First-principles data

Calculations on ScCoSn3 (space group No. 65) with r²SCAN yield a dNN(Co–Sn) of 2.37 Å and a dNN(Sc–Sn) of 3.22 Å. Calculations on Li7PuO6 (space group No. 146) with r2SCAN+U yield a hull distance of 27 meV atom⁻¹ and a crystal density of 4.60 g/cm^3. Calculations on Ta on Sr's site in SrTaF7 (space group P21/m) with HSE06 (remark: further charges may be stable) yield a (3+/2+) CTL above the VBM of 5.18 eV, a (3+/2+) CTL below the CBM of 2.66 eV, a (2+/+) CTL above the VBM of 6.27 eV and a (2+/+) CTL below the CBM of 1.57 eV. Calculations on Nd2AuP2O (space group C2/m) with r²SCAN yield a formation energy per atom of -1.86 eV/atom. With r2SCAN+rVV10, we obtain for C13H13ClN4O7 (space group No. 2) an electric field gradient (EFG) Vzz at chlorine nuclei of 1.38 ×10²¹ V/m², a (Vxx − Vyy)/Vzz at the Cl site of 0.84, a size of the Cl NMR quadrupolar coupling CQ of 2.73 MHz and a highest pure quadrupole resonance frequency of chlorine of 1.52 MHz. With MS-PBEl, we obtain for CaMgRh2C2 (space group No. 69) a volume of 15.1 Å³ per atom. Calculations on Y2RhSnSi (space group No. 12) with r²SCAN yield a second-order elastic constant C44 of 57.4 GPa, a second-order elastic constant C55 of 49.9 GPa, a second-order elastic constant C66 of 66.1 GPa, a second-order elastic constant C15 of -5.9 GPa, a second-order elastic constant C25 of 3.1 GPa and a second-order elastic constant C35 of 2.2 GPa. Calculations on SrCaAg2As2 (space group P-3m1) with rev-vdW-DF2 yield a volume of 23.3 Å³ per atom. Calculations on RaTeO3 (space group No. 11) with HSE06 yield a calculated lowest direct bandgap of 4.14 eV, a calculated SOC-corrected band gap of 4.06 eV and a calculated smallest same-k valence-to-conduction gap with SOC of 4.12 eV. With r²SCAN, we obtain for V3Rh2Ir3 (space group No. 71) a formation energy per atom of -0.48 eV/atom. With r2SCAN+rVV10, we obtain for a film of BiO2(111) on ε-GaSe(0001) an ideal work of separation (W_sep) of 0.394 J/m^2, a d_min (film–substrate) of 3.03 Å and an interface dipole potential of 0.861 eV. With r²SCAN, we obtain for Sr2AuZn (space group Amm2) a reflectivity at 450 nm of 49 %, a reflectivity at 550 nm of 58 %, a reflectivity at 633 nm of 70 % and a reflectivity at 650 nm of 71 %.